First-principles data

Q: What does HSE give for Tl2HfBr6 in C2/m?
A: The calculated bandgap is 4.03 eV.

Task: estimate the DD-RSH-CAM result for ordered In0.5Al0.5P0.25As0.75 in P3m1 (+2.4% equibiaxial strain in (10-10)).
Answer: calculated bandgap 1.15 eV

Q: What does r²SCAN give for Sc4Pt2In5 in P2/m?
A: The calculated bandgap is 0.00 eV.

Task: estimate the HSE result for Ba2SrO3 in C2/m (C2 atomic arrangement).
Answer: calculated bandgap 3.69 eV

Q: What does HSE give for a random solid solution of SrxCa1−xTa2O6 (x = 0.25) in Pnma?
A: The calculated bandgap is 5.08 eV.

Task: estimate the HSEsol result for Li3Cu2 in Fmmm.
Answer: calculated bandgap 0.00 eV

Task: estimate the HSE result for AgPdF4 in C2/m.
Answer: calculated bandgap 1.53 eV

Q: What does r²SCAN give for TiV2CN2 in P3m1 (using the TiW2CN2 cell parameters)?
A: The calculated bandgap is 0.00 eV.